First-principles data

1. Co-Ag compound Co5Ag3 [Pmm2]: MACE-MPA-0 (machine-learned potential) volume of the conventional unit cell (Z = 1) 109.9 Å³
2. YGe [P21/m]: r2SCAN+SOC volume of the conventional unit cell 90.91 Å³, number of atoms in the cell 4, volume per atom 22.73 Å³
3. Cs2PoBr2Cl4 [I4/mmm]: rMS-RPBEl volume of the conventional unit cell (Z = 2) 799.6 Å³, volume per atom 44.42 Å³
4. MgNi2B2 (magnesium nickel boride) [I4/mmm]: r²SCAN volume of the conventional unit cell (Z = 2) 97.85 Å³
5. Ta4ZrNbC2N4 [Cm]: HISS volume of the conventional unit cell (Z = 2) 282.3 Å³
6. V2O5 [I41]: r²SCAN volume of the conventional unit cell (Z = 4) 652.7 Å³
7. HfNi2Si2 (hafnium nickel silicide) [Fmmm]: r²SCAN volume of the conventional unit cell 266.9 Å³, number of formula units Z 4
8. In6TeO12 [R-3]: CHGNet 0.3.0 (machine-learned potential) volume of the conventional unit cell (hexagonal axes, 57 atoms) 729.2 Å³
9. silver indium diselenide (AgInSe2) [R-3m]: PBEsol volume of the conventional unit cell (hexagonal axes) 260.2 Å³, number of atoms in the cell 12
10. PbSnF2I2 [P4mm]: rev-vdW-DF2 volume of the conventional unit cell (6 atoms) 156.5 Å³
11. MnGeP2 [I-42d]: r2SCANh volume of the conventional unit cell 333.6 Å³, number of formula units Z 4
12. BeGeN2 [Pca2_1]: r²SCAN volume of the conventional unit cell 294.1 Å³, number of formula units Z 8
13. Pb2SeTe [R-3m]: PET-MAD-S 1.6 (machine-learned potential) volume of the conventional unit cell (hexagonal axes) 388.6 Å³, number of formula units Z 3, volume per atom 32.38 Å³
14. Ta-W compound TaW2 [Fmmm]: EAM (force field) volume of the conventional unit cell (Z = 4) 197.4 Å³
15. HfTaNbTe6 (hafnium tantalum niobium telluride) [Cm]: rev-vdW-DF2 volume of the conventional unit cell (18 atoms) 492.6 Å³
16. K3MoBr6 (potassium molybdenum bromide) [Fm-3m]: PBEsol volume of the conventional unit cell 1392 Å³, number of atoms in the cell 40
17. Hf2Rh3Pt3B2 (hafnium rhodium platinum boride) [P4mm]: PBE volume of the conventional unit cell 148.3 Å³, number of formula units Z 1, volume per atom 14.83 Å³
18. B2 PtAl [Pm-3m]: PBEsol volume of the conventional unit cell (2 atoms) 28.66 Å³
19. MgV3O9 [C2/c]: r²SCAN volume of the conventional unit cell 827.3 Å³, number of atoms in the cell 52, volume per atom 15.91 Å³
20. ScAl3N4 [Cm]: LDA volume of the conventional unit cell 176.4 Å³, number of formula units Z 2, volume per atom 11.03 Å³
21. cadmium gallium selenide (CdGa2Se4) [Aem2]: PBE volume of the conventional unit cell 759.0 Å³, number of formula units Z 4
22. BiPtO4 [R-3]: r2SCAN+rVV10 volume of the conventional unit cell (hexagonal axes, 216 atoms) 2579 Å³
23. Sc3SbSe3Te3 [Cm]: PBEsol volume of the conventional unit cell (Z = 2) 538.7 Å³, volume per atom 26.94 Å³
24. Mg2KGaS4 [I-42m]: PBEsol volume of the conventional unit cell 363.9 Å³, number of atoms in the cell 16, volume per atom 22.74 Å³